Computed values

* CrFeS$_3$ (Pnma): r²SCAN unit cell volume (20 atoms) 369.6 Å³
* Sn$_3$PtCa (I4mm): r²SCAN unit cell volume (10 atoms) 255.6 Å³
* Ga$_2$MgTe$_2$Se$_2$ (P1): r2SCAN+rVV10 unit cell volume (Z = 1) 199.4 Å³
* ZnSnPbSe$_3$ (I4mm): r2SCAN+SOC unit cell volume (12 atoms) 314.6 Å³
* MgZn$_2$Rh$_4$Ti (P4/mmm): PET-OMat-S (machine-learned potential) unit cell volume (Z = 1) 114.3 Å³
* NpSe$_2$O$_6$ (P2$_1$/c): r2SCAN+U unit cell volume (Z = 4) 532.8 Å³
* LiVSi2N4 (P63/mmc): r2SCAN+rVV10 unit cell volume 144.5 Å³, number of atoms in the cell 16
* CuAg$_2$AsO$_4$ (P1): MACE-MPA-0 (machine-learned potential) unit cell volume 115.0 Å³, number of atoms in the cell 8, volume per atom 14.37 Å³
* Ir$_5$Ta$_3$ (Amm2): GGA-PBEsol unit cell volume (Z = 2) 242.6 Å³
* LuTaP2 (P63/mmc): HISS unit cell volume (8 atoms) 142.0 Å³, volume per atom 17.76 Å³
* A15 OsMo$_3$ (Pm-3n): r²SCAN unit cell volume (8 atoms) 122.7 Å³
* Zn$_2$La$_2$AsP (C2/m): GGA-PBEsol unit cell volume 501.8 Å³, number of formula units Z 4
* TlAuBr$_4$ (C2/m): DFT-LDA unit cell volume 353.1 Å³, number of atoms in the cell 12
* Zn$_2$CdS$_2$Se (Imm2): GGA-PBEsol unit cell volume (Z = 2) 263.9 Å³
* CsRbBr2Cl4 (R-3m): MS0 unit cell volume (hexagonal axes) 797.1 Å³, number of formula units Z 3
* Ga$_3$NAs$_2$ (P3m1): GGA-PBEsol unit cell volume (6 atoms) 112.3 Å³, volume per atom 18.72 Å³
* Cu$_3$BSe$_3$ (R3c): r²SCAN unit cell volume (hexagonal axes) 800.9 Å³, number of formula units Z 6
* Ni$_2$HfSi$_2$ (P4/nmm): r²SCAN unit cell volume 132.9 Å³, number of formula units Z 2, volume per atom 13.29 Å³
* Pt$_2$ZrS$_2$Se$_4$ (P3m1): rVV10 unit cell volume 200.9 Å³, number of formula units Z 1, volume per atom 22.33 Å³
* Hg$_4$CdTe$_5$ (R3m): HISS unit cell volume (hexagonal axes) 1038 Å³, number of atoms in the cell 30
* GeBi$_2$Te$_4$ (R-3m): r2SCAN+rVV10 unit cell volume (hexagonal axes, 21 atoms) 682.5 Å³
* ZrRe$_3$S$_4$Te$_4$ (R3m): r²SCAN unit cell volume (hexagonal axes, 36 atoms) 841.9 Å³, volume per atom 23.39 Å³
* rhombohedral Bi$_2$Te$_3$: PET-OMat-S (machine-learned potential) unit cell volume (hexagonal axes, Z = 3) 537.3 Å³
* ZrHf$_3$S$_8$ (R-3m): SevenNet-l3i5+D3(BJ) (machine-learned potential) unit cell volume (hexagonal axes) 797.6 Å³, number of formula units Z 3, volume per atom 22.16 Å³
* rutile NbO$_2$ (P4$_2$/mnm): MACE-MPA-0 (machine-learned potential) unit cell volume (6 atoms) 73.36 Å³
* ZnHg$_2$SeTe$_2$ (I-4m2): PET-MAD-S 1.6 (machine-learned potential) unit cell volume 373.8 Å³, number of atoms in the cell 12, volume per atom 31.15 Å³
* Na4MgAg (I422): WC unit cell volume (Z = 2) 346.9 Å³, volume per atom 28.91 Å³
* pyrite-type SnO$_2$: GGA-PBEsol unit cell volume (Z = 4) 132.9 Å³
* Ge$_3$SiO$_8$ (P3$_2$21): r²SCAN unit cell volume 479.5 Å³, number of formula units Z 3
* GeNi$_2$O$_4$ (Fd-3m): GGA-PBEsol unit cell volume (Z = 8) 555.2 Å³
* WV$_{15}$C$_8$ (Cm): r²SCAN unit cell volume 521.8 Å³, number of formula units Z 2
* NaICl$_2$ (P6$_3$/mmc): GAM unit cell volume (8 atoms) 267.8 Å³